Crystal	Theory	Cell volume (Z = 2) [Å³]	Volume per atom [Å³]
wurtzite CdO	PBE+SOC	67.81	16.95